[r2SCAN with spin–orbit coupling] Br2HK3 (space group P-3m1): valence spin splitting = 0.00 meV, valence spin splitting coefficient α = 0.00 eV Å, conduction spin splitting = 0.00 meV, conduction spin splitting coefficient α = 0.00 eV Å
[r2SCAN with spin–orbit coupling] CsK2TlBr4 (space group P2/m): valence spin splitting = 0.00 meV, valence spin splitting coefficient α = 0.00 eV Å, conduction spin splitting = 0.00 meV, conduction spin splitting coefficient α = 0.00 eV Å
[r2SCAN with spin–orbit coupling] KH7C3O3 (space group C2/m): valence spin splitting = 0.00 meV, valence spin splitting coefficient α = 0.00 eV Å, conduction spin splitting = 0.00 meV, conduction spin splitting coefficient α = 0.00 eV Å
[r2SCAN with spin–orbit coupling] B2BaF8 (space group C2/m): valence spin splitting = 0.00 meV, valence spin splitting coefficient α = 0.00 eV Å, conduction spin splitting = 0.00 meV, conduction spin splitting coefficient α = 0.00 eV Å
[r2SCAN with spin–orbit coupling] Al2GeSe (space group I-42d): valence spin splitting = 14 meV, conduction spin splitting = 0.00 meV
[r2SCAN with spin–orbit coupling] C10H10O4 (space group P-1): valence spin splitting = 0.00 meV, valence spin splitting coefficient α = 0.00 eV Å, conduction spin splitting = 0.00 meV, conduction spin splitting coefficient α = 0.00 eV Å
[r2SCAN with spin–orbit coupling] CdO4Rb2Th (space group P2/m): valence spin splitting = 0.00 meV, valence spin splitting coefficient α = 0.00 eV Å, conduction spin splitting = 0.00 meV, conduction spin splitting coefficient α = 0.00 eV Å
[r2SCAN with spin–orbit coupling] GeSe (space group Imm2): valence spin splitting = 100 meV, conduction spin splitting = 0.00 meV, conduction spin splitting coefficient α = 0.08 eV Å
[r2SCAN with spin–orbit coupling] CuInS2 (space group Pna2_1): valence spin splitting = 0.00 meV, conduction spin splitting = 0.00 meV, conduction spin splitting coefficient α = 0.06 eV Å
[r2SCAN with spin–orbit coupling] C14H12N2O (space group P-1): valence spin splitting = 0.00 meV, valence spin splitting coefficient α = 0.00 eV Å, conduction spin splitting = 0.00 meV, conduction spin splitting coefficient α = 0.00 eV Å
[r2SCAN with spin–orbit coupling] La2Pd2O7 (space group Fd-3m): valence spin splitting = 0.00 meV, valence spin splitting coefficient α = 0.00 eV Å, conduction spin splitting = 0.00 meV, conduction spin splitting coefficient α = 0.00 eV Å
[r2SCAN with spin–orbit coupling] F8Hg2Sn (space group C2/m): valence spin splitting = 0.00 meV, valence spin splitting coefficient α = 0.00 eV Å, conduction spin splitting = 0.00 meV, conduction spin splitting coefficient α = 0.00 eV Å
[r2SCAN with spin–orbit coupling] H2Na2SSe (space group Pmc2_1): valence spin splitting = 0.00 meV, conduction spin splitting = 0.00 meV
[r2SCAN with spin–orbit coupling] BeCaCl5Na (space group C2/c): valence spin splitting = 0.00 meV, valence spin splitting coefficient α = 0.00 eV Å, conduction spin splitting = 0.00 meV, conduction spin splitting coefficient α = 0.00 eV Å
[r2SCAN with spin–orbit coupling] C2H3KN4O4 (space group P21/c): valence spin splitting = 0.00 meV, valence spin splitting coefficient α = 0.00 eV Å, conduction spin splitting = 0.00 meV, conduction spin splitting coefficient α = 0.00 eV Å
[r2SCAN with spin–orbit coupling] Na2Li2TiS4 (space group I-42m): valence spin splitting = 5 meV, conduction spin splitting = 0.00 meV
[r2SCAN with spin–orbit coupling] B2FrO6Pa (space group Pmn2_1): valence spin splitting = 17 meV, valence spin splitting coefficient α = 0.14 eV Å, conduction spin splitting = 6 meV, conduction spin splitting coefficient α = 0.07 eV Å